[r2SCAN] Y4LaBaO8 in Pmn21: unit-cell volume = 422.5 Å³, number of atoms in the cell = 28